When In2B4PSb5 (Cm) is calculated with r²SCAN, the volume of the unit cell is 523.9 Å³ and the number of formula units Z is 2.
When Ti6GeSi2 (P-62m) is calculated with HSEsol, the volume of the conventional unit cell is 137.9 Å³, the number of formula units Z is 1 and the volume per atom is 15.32 Å³.
When calcium titanium fluoride (CaTiF5) (C2/c) is calculated with GGA-PBEsol, the unit cell volume (Z = 4) is 413.5 Å³.
We ran r²SCAN+rVV10 on Sc3In2Se6 (C2/m) and found that its unit-cell volume (Z = 2) is 554.2 Å³.
When Be2SnGeP4 (P-4m2) is calculated with r²SCAN, the cell volume (8 atoms) is 149.9 Å³.
We ran r²SCAN+rVV10 on C18H18O2 (P-1) and found that its unit-cell volume is 326.8 Å³, its number of atoms in the cell is 38 and its volume per atom is 8.600 Å³.
When the Y-Co-Au compound Y5CoAu4 (P4/mmm) is calculated with PET-OMat-S (machine-learned potential), the cell volume V (Z = 1) is 224.8 Å³.
We ran DFT-LDA on ReMoO6 (P4/mmm) and found that its volume of the conventional unit cell (Z = 1) is 104.8 Å³.
We ran PET-OMat-S (machine-learned potential) on tantalum phosphide (TaP) (P-6m2) and found that its unit cell volume is 31.87 Å³, its number of formula units Z is 1 and its volume per atom is 15.94 Å³.
When yttrium titanium phosphide (Y4TiP5) (I4/m) is calculated with PET-OMat-S (machine-learned potential), the volume of the conventional unit cell (20 atoms) is 423.2 Å³.
When thallium silver iridium chloride (Tl2AgIrCl6) (P-3m1) is calculated with GGA-PBEsol, the volume of the conventional unit cell is 270.1 Å³, the number of formula units Z is 1 and the volume per atom is 27.01 Å³.
When calcium lanthanum palladium arsenide (CaLaPd2As2) (P-3m1) is calculated with r²SCAN, the cell volume is 131.5 Å³ and the number of atoms in the cell is 6.
We ran r²SCAN+rVV10 on BeB12N2 (R-3m) and found that its unit cell volume (hexagonal axes, 45 atoms) is 322.6 Å³.
We ran SevenNet-l3i5 (machine-learned potential) on barium molybdenum oxide (Ba6Mo3O14) (P3) and found that its unit cell volume (23 atoms) is 439.5 Å³ and its volume per atom is 19.11 Å³.
When copper chromium gallium oxide (Cu2CrGaO4) (C2/m) is calculated with r²SCAN, the volume of the conventional unit cell is 173.7 Å³ and the number of atoms in the cell is 16.
When the Nb-V-Rh compound Nb2VRh (Ama2) is calculated with SevenNet-0 (machine-learned potential), the cell volume is 260.1 Å³, the number of atoms in the cell is 16 and the volume per atom is 16.25 Å³.
When SnPb3Si4C5Ge3 (Pm) is calculated with GGA-PBEsol, the unit cell volume (16 atoms) is 285.0 Å³.
When BaSeS (C2/m) is calculated with r²SCAN+rVV10, the unit cell volume is 356.3 Å³ and the number of formula units Z is 4.
We ran r²SCAN+rVV10 on magnesium titanium selenide (Mg3TiSe5) (P21/m) and found that its unit cell volume (72 atoms) is 1537 Å³.
We ran r²SCAN+rVV10 on ZnAlSnSb3 (P3m1) and found that its unit cell volume is 182.7 Å³ and its number of formula units Z is 1.
When GaAl4P2N3 (C2) is calculated with GGA-PBEsol, the cell volume V (20 atoms) is 276.3 Å³ and the volume per atom is 13.81 Å³.
When cadmium mercury zinc selenide (Cd3HgZn2Se6) (Cm) is calculated with Stillinger-Weber (force field), the cell volume (24 atoms) is 623.2 Å³ and the volume per atom is 25.97 Å³.
When MgAu4In2 (I4/mmm) is calculated with r²SCAN, the volume of the unit cell (14 atoms) is 285.0 Å³.
We ran SevenNet-l3i5 (machine-learned potential) on zinc copper tin oxide (ZnCuSn2O6) (R3) and found that its unit cell volume (hexagonal axes, Z = 3) is 354.5 Å³ and its volume per atom is 11.82 Å³.